DFT results

According to DFT-r2SCAN, monoclinic dirubidium tungstate in C2/m has an average on-site IFC (Rb) of 38 N/m, an average on-site IFC (W) of 1076 N/m and an average on-site IFC (O) of 259 N/m. According to DFT-r2SCAN, tetragonal barium manganese arsenide in I4/mmm has an average on-site IFC (Ba) of 44 N/m, an average on-site IFC (Mn) of 107 N/m and an average on-site IFC (As) of 113 N/m. According to r²SCAN+rVV10, monoclinic C₄H₈CuF₂N₂O₂ in P2₁/c has an average on-site IFC (N) of 611 N/m, an average on-site IFC (H) of 236 N/m, an average on-site IFC (Cu) of 225 N/m, an average on-site IFC (C) of 815 N/m, an average on-site IFC (O) of 556 N/m and an average on-site IFC (F) of 86 N/m. At the DFT-r2SCAN level, trigonal BaZnBe₂(BO₃)₂F₂ in P3̄ shows an average on-site IFC (Ba) of 110 N/m, an average on-site IFC (Zn) of 130 N/m, an average on-site IFC (Be) of 271 N/m, an average on-site IFC (B) of 638 N/m, an average on-site IFC (O) of 364 N/m and an average on-site IFC (F) of 120 N/m. At the DFT-r2SCAN level, monoclinic CsVP₂S₇ in C2 shows an average on-site IFC (Cs) of 20 N/m, an average on-site IFC (V) of 154 N/m, an average on-site IFC (P) of 362 N/m and an average on-site IFC (S) of 155 N/m. At the r²SCAN+rVV10 level, monoclinic CuSe₂Br in P2₁/c shows an average on-site IFC (Cu) of 77 N/m, an average on-site IFC (Se) of 127 N/m and an average on-site IFC (Br) of 68 N/m. According to r²SCAN+U, rhombohedral La₂ZnCoO₆ in R3̄ has an average on-site IFC (La) of 165 N/m, an average on-site IFC (Zn) of 173 N/m, an average on-site IFC (Co) of 496 N/m and an average on-site IFC (O) of 161 N/m. At the r²SCAN+rVV10 level, Ba3LaInS6 in R-3c shows an average on-site IFC (Ba) of 68 N/m, an average on-site IFC (La) of 136 N/m, an average on-site IFC (In) of 121 N/m and an average on-site IFC (S) of 85 N/m.